DFT results

Compound; Space group; Functional; Result
CrLiP2O7; No. 5; r2SCAN+U; calculated smallest valence-to-conduction band separation at the same k-point 3.50 eV
InAgSr2; No. 225; r2SCAN meta-GGA; "per-atom electron population of the occupied Ag(4d) states 9.9; centre of gravity of the occupied Ag 4d states with respect to the Fermi energy -4.46 eV; per-atom electron population of the occupied In(5s) states 1.6; centre of gravity of the occupied In 5s states with respect to the Fermi energy -5.16 eV; per-atom electron population of the occupied In(5p) states 3.2; centre of gravity of the occupied In 5p states with respect to the Fermi energy -0.91 eV"